First-principles data

When ZrV₂N₃ (I4/mmm, no. 139) is calculated with SevenNet-0 (machine-learned potential), the unit cell volume is 120.7 Å³, the number of formula units Z is 2 and the volume per atom is 10.06 Å³.
When YCu3Zn2 (Cmmm) is calculated with DFT-PBEsol, the unit cell volume (12 atoms) is 179.8 Å³.
We ran r2SCAN+rVV10 on Cs₂RbOF (Cmcm, no. 63) and found that its cell volume V (20 atoms) is 545.8 Å³.
We ran DFT-r2SCAN on Zn₂CdTe₃ (Cmc2₁, no. 36) and found that its unit cell volume (Z = 4) is 735.3 Å³.
When double perovskite Ba₂LuIrO₆ is calculated with DFT-r2SCAN, the volume of the conventional unit cell is 568.8 Å³, the number of atoms in the cell is 40 and the volume per atom is 14.22 Å³.
When CaCu5-type lanthanum pentanickel (P6/mmm, no. 191) is calculated with DFT-r2SCAN, the cell volume V is 83.76 Å³ and the number of atoms in the cell is 6.
We ran DFT-PBEsol on MoTlCl₆ (Fm3̄m, no. 225) and found that its cell volume V is 1269 Å³ and its number of formula units Z is 4.
When nickel (Pm3̄n, no. 223) is calculated with rSCAN, the cell volume (8 atoms) is 85.40 Å³.
When Rb₂GeCl₃Br (Fmm2, no. 42) is calculated with DFT-HSE06, the volume of the conventional unit cell (28 atoms) is 938.3 Å³.
When cobalt (I4/mmm, no. 139) is calculated with DFT-PBEsol, the cell volume V (2 atoms) is 21.07 Å³.
When Al₂Ir (P4/mmm, no. 123) is calculated with DFT (LDA), the volume of the unit cell (Z = 1) is 49.61 Å³.
We ran GAM on Ga₆N₅As (P31m, no. 157) and found that its unit cell volume (12 atoms) is 165.8 Å³.
We ran DFT-PBEsol on alpha-Sn (Fd-3m) and found that its unit cell volume is 279.9 Å³ and its number of atoms in the cell is 8.
When NaLiAl₂O₄ (C2/m, no. 12) is calculated with DFT-PBEsol, the unit cell volume is 142.5 Å³ and the number of formula units Z is 2.
We ran DFT-PBEsol on V₉W₂ (C2/m, no. 12) and found that its cell volume V (Z = 2) is 297.5 Å³ and its volume per atom is 13.52 Å³.
When CuAlO2 (P41212) is calculated with DFT-r2SCAN, the cell volume (16 atoms) is 188.2 Å³.
When Mg₃PtPd₂ (P4/mmm, no. 123) is calculated with MACE-MPA-0 (machine-learned potential) (remark: doubtful: it relaxed to a cell whose proportions differ from the given one's by over 8%), the volume of the unit cell is 95.85 Å³ and the number of atoms in the cell is 6.
When LaPdNiGe₂ (P4/nmm, no. 129) is calculated with DFT-PBE, the unit-cell volume (10 atoms) is 187.3 Å³.
We ran PET-OMat-S (machine-learned potential) on LiCaGa (P6̄m2, no. 187) and found that its unit cell volume is 211.8 Å³ and its number of atoms in the cell is 9.
When Sr₂CuO₄ (I4/mmm, no. 139) is calculated with DFT-r2SCAN, the unit cell volume (14 atoms) is 182.6 Å³.
We ran r2SCAN+rVV10 on HgC₄N₂H₄Cl₂ (Imma, no. 74) and found that its unit cell volume is 667.2 Å³ and its number of atoms in the cell is 52.
We ran DFT-r2SCAN on LiCuS (P4̄2m, no. 111) and found that its cell volume V (12 atoms) is 171.3 Å³.
We ran rev-vdW-DF2 on RbVOI₄ (C2/m, no. 12) (remark: doubtful) and found that its volume of the conventional unit cell is 443.5 Å³ and its number of atoms in the cell is 14.
When Hf₂Ti₂P₅ (C2/m, no. 12) is calculated with DFT-PBEsol, the unit cell volume is 316.0 Å³ and the number of formula units Z is 2.
When NbMnFe (Imma, no. 74) is calculated with PET-OMat-S (machine-learned potential), the conventional cell volume is 157.1 Å³, the number of atoms in the cell is 12 and the volume per atom is 13.09 Å³.
We ran DFT-PBE on SnGeS₄ (P4̄2₁m, no. 113) and found that its cell volume V (12 atoms) is 275.3 Å³.
When LiLa₂AgO₂Se₂ (P4̄m2, no. 115) is calculated with DFT-HSE06, the volume of the unit cell is 156.0 Å³ and the number of atoms in the cell is 8.
When IrNiCuAl₂Ga (I4mm, no. 107) is calculated with DFT-r2SCAN, the unit-cell volume (24 atoms) is 307.1 Å³.
When bismuth telluride (R3̄m, no. 166) is calculated with PET-OMat-S+D3(BJ) (machine-learned potential), the volume of the conventional unit cell (hexagonal axes, 15 atoms) is 507.6 Å³.
We ran DFT-PBE on Mg7Mn (Fm-3m) (remark: not the ground state) and found that its cell volume V (Z = 4) is 686.3 Å³ and its volume per atom is 21.45 Å³.
We ran SevenNet-l3i5 (machine-learned potential) on LaPtGa₂Al (Imm2, no. 44) and found that its cell volume (10 atoms) is 203.8 Å³ and its volume per atom is 20.38 Å³.
When TmFe₄Al₈ (I4/mmm, no. 139) is calculated with DFT-r2SCAN, the volume of the conventional unit cell (26 atoms) is 375.4 Å³ and the volume per atom is 14.44 Å³.